Rb2Na3InBr6 in C2/m by r²SCAN+rVV10 => electron effective mass 1.00 m0
PSe in C2/m, No. 12 by r²SCAN+rVV10 => electron effective mass 0.30 m0
K2SnSi6O15 in P-1 by DFT (r2SCAN) => electron effective mass 0.55 m0
ZnGaAlS2O2 in C2 by DFT (PBEsol) => electron effective mass 0.28 m0
C10H12N2O3S in P-1 by r²SCAN+rVV10 => electron effective mass 9.20 m0
CdSrB2O5 in C2/c, No. 15 by DFT (r2SCAN) => electron effective mass 0.50 m0
HfNp3Na3S8 in R-3m, No. 166 by DFT (r2SCAN) => electron effective mass 0.43 m0
UMnNa2Se4 in P2/m, No. 10 by DFT (r2SCAN) => electron effective mass 4.10 m0